First-principles data

Zn4Si2O7(OH)2·H2O (space group Imm2); r2SCAN meta-GGA; energy above hull 14 meV/atom; cohesive energy 4.53 eV/atom; density 3.48 g/cm³; vs experiment: density = 3.4 g/cm³ (hemimorphite)
tetragonal Ba2RhH5 (space group I4mm); r2SCAN meta-GGA; energy above hull 0.0 meV/atom; cohesive energy 3.29 eV/atom; density 4.90 g/cm³
monoclinic MnP4O12 (space group P2_1); r2SCAN+U; energy above hull 41 meV/atom; density 2.61 g/cm³
monoclinic C16H21NO2 (space group P2_1); r2SCAN+rVV10; energy above hull 142 meV/atom; cohesive energy 4.74 eV/atom; density 1.31 g/cm³
orthorhombic KRhNpS3 (space group Cmcm); r2SCAN meta-GGA; energy above hull 122 meV/atom; cohesive energy 4.64 eV/atom; density 5.53 g/cm³; formation energy with spin-orbit coupling -1.382 eV/atom
orthorhombic Lu2Cu2O5 (space group Pna2_1); r2SCAN meta-GGA; energy above hull 33 meV/atom; cohesive energy 5.86 eV/atom; density 8.24 g/cm³
Rb3AgF6 (space group P21/c); r2SCAN meta-GGA; energy above hull 0.0 meV/atom; cohesive energy 3.36 eV/atom; density 4.05 g/cm³
orthorhombic Cu2AlF6 (space group Pnnm); r2SCAN meta-GGA; energy above hull 90 meV/atom; cohesive energy 4.40 eV/atom; density 4.05 g/cm³
rhombohedral Na3Ag3MnCl8 (space group R-3m); r2SCAN+U; energy above hull 8 meV/atom; density 3.53 g/cm³
monoclinic GaCr5S8 (space group Cm); r2SCAN meta-GGA; energy above hull 63 meV/atom; cohesive energy 4.08 eV/atom; density 3.76 g/cm³
monoclinic NaFeCl5 (space group C2/c); r2SCAN+U+rVV10; energy above hull 125 meV/atom; density 2.61 g/cm³
CH4LaNaO7P2 (space group P21/c); r2SCAN+rVV10; energy above hull 71 meV/atom; cohesive energy 5.12 eV/atom; density 3.40 g/cm³
monoclinic Ag2CdGeTe3Se (space group Cm); r2SCAN+rVV10; energy above hull 27 meV/atom; cohesive energy 2.95 eV/atom; density 5.95 g/cm³; formation energy with spin-orbit coupling -0.198 eV/atom
monoclinic RbCoZrSe3 (space group P2_1/m); r2SCAN+rVV10; energy above hull 0.0 meV/atom; cohesive energy 4.59 eV/atom; density 5.08 g/cm³
orthorhombic Y2InO4Br (space group Cmcm); r2SCAN meta-GGA; energy above hull 28 meV/atom; cohesive energy 5.89 eV/atom; density 5.48 g/cm³
orthorhombic SrCuCo2F8 (space group Cmmm); r2SCAN+U; energy above hull 89 meV/atom; density 4.34 g/cm³
InAsS4 (space group I-4); r2SCAN+rVV10; energy above hull 84 meV/atom; cohesive energy 3.31 eV/atom; density 3.48 g/cm³
tetragonal Li2PtF6 (space group P4_2/mnm); r2SCAN meta-GGA; energy above hull 0.0 meV/atom; cohesive energy 3.92 eV/atom; density 5.50 g/cm³; formation energy with spin-orbit coupling -2.366 eV/atom; vs experiment: Li2PtF6 (Na2SnF6 type, P21/c): density = 5.33 g/cm³ (direct density measurement)
tetragonal PtCrHfO6 (space group P4_2nm); r2SCAN meta-GGA; energy above hull 82 meV/atom; cohesive energy 5.74 eV/atom; density 8.76 g/cm³; formation energy with spin-orbit coupling -2.136 eV/atom
monoclinic InNbO4; r2SCAN meta-GGA; energy above hull 0.0 meV/atom; cohesive energy 5.88 eV/atom; density 6.22 g/cm³
CuMg14NiO16 (space group Pmmm); r2SCAN+U; energy above hull 16 meV/atom; density 4.01 g/cm³
orthorhombic Y3NiSn2 (space group Pnma); r2SCAN meta-GGA; energy above hull 5 meV/atom; cohesive energy 4.69 eV/atom; density 6.11 g/cm³; formation energy with spin-orbit coupling -0.772 eV/atom
K2TiO3 (space group Cmcm); r2SCAN meta-GGA; energy above hull 0.0 meV/atom; cohesive energy 5.14 eV/atom; density 3.04 g/cm³; vs experiment: density = 3.1 g/cm³
InRuF6 (space group C2/m); r2SCAN+rVV10; energy above hull 75 meV/atom; cohesive energy 4.11 eV/atom; density 5.24 g/cm³
α-Cu2V2O7; r2SCAN meta-GGA; energy above hull 8 meV/atom; cohesive energy 5.25 eV/atom; density 4.03 g/cm³; vs experiment: density = 3.969 g/cm³ (α, single crystal, measured density)
monoclinic Cs3Y2USe6 (space group C2/m); r2SCAN+rVV10; energy above hull 3 meV/atom; cohesive energy 4.67 eV/atom; density 5.44 g/cm³; formation energy with spin-orbit coupling -1.891 eV/atom
NaPbInCl6 (space group P-31c); r2SCAN+rVV10; energy above hull 27 meV/atom; cohesive energy 3.23 eV/atom; density 3.82 g/cm³; formation energy with spin-orbit coupling -1.552 eV/atom
RaTlBi (space group P3m1); r2SCAN+rVV10; energy above hull 0.0 meV/atom; cohesive energy 2.88 eV/atom; density 8.89 g/cm³; formation energy with spin-orbit coupling -0.696 eV/atom
triclinic RbMnO2 (space group P-1); r2SCAN+U; energy above hull 0.0 meV/atom; density 4.16 g/cm³
monoclinic La(IO3)3 (space group Cc); r2SCAN meta-GGA; energy above hull 0.0 meV/atom; cohesive energy 3.62 eV/atom; density 5.42 g/cm³; formation energy with spin-orbit coupling -1.051 eV/atom; vs experiment: La(IO3)3 (phase not stated): formation enthalpy = -334 kcal/mol (298 K)
hexagonal Na3Sr3SbP2 (space group P-62m); r2SCAN+rVV10; energy above hull 20 meV/atom; cohesive energy 3.11 eV/atom; density 3.53 g/cm³; formation energy with spin-orbit coupling -0.988 eV/atom
triclinic C26H16N8O2 (space group P-1); r2SCAN+rVV10; energy above hull 307 meV/atom; cohesive energy 5.37 eV/atom; density 1.51 g/cm³